Computed values

With GGA-PBEsol, we obtain for ZnPdNa2H6 in No. 225 a volume of the unit cell (40 atoms) of 376.0 Å³.

Calculations on AlSCl in No. 156 with r2SCAN+D3(BJ) yield a volume of the unit cell (3 atoms) of 69.12 Å³.

With r2SCAN+D3(BJ), we obtain for ScSe5 in Cmcm a volume of the unit cell (Z = 4) of 617.8 Å³ and a volume per atom of 25.74 Å³.

With r2SCAN meta-GGA, we obtain for Bi2MgSr2 in No. 36 a volume of the unit cell of 719.2 Å³, a number of formula units Z of 4 and a volume per atom of 35.96 Å³.

Calculations on MoPbF6 in No. 149 with DFT-LDA yield a volume of the unit cell of 122.2 Å³ and a number of formula units Z of 1.

Calculations on GeTeO4 in No. 65 with GGA-PBEsol yield a volume of the unit cell of 142.7 Å³, a number of atoms in the cell of 12 and a volume per atom of 11.89 Å³.

With r2SCAN+rVV10, we obtain for MgAg2SiS4 in No. 7 a volume of the unit cell of 342.6 Å³ and a number of atoms in the cell of 16.

Calculations on Ca2BaKSb2F in No. 129 with r2SCAN meta-GGA yield a volume of the unit cell (Z = 2) of 467.2 Å³.

Calculations on thiourea (thiocarbamide) in No. 62 with HSE06+D3 yield a volume of the unit cell of 348.5 Å³, a number of formula units Z of 4 and a volume per atom of 10.89 Å³.

Calculations on BiCa3S3I3 in No. 166 with r2SCAN+rVV10 yield a volume of the unit cell (hexagonal axes, Z = 6) of 1826 Å³.

With r2SCAN+rVV10, we obtain for PrFrF4 in No. 62 a volume of the unit cell of 430.6 Å³ and a number of formula units Z of 4.

Calculations on Ga3Au2Pd in No. 26 with r2SCAN meta-GGA yield a volume of the unit cell of 201.1 Å³, a number of atoms in the cell of 12 and a volume per atom of 16.76 Å³.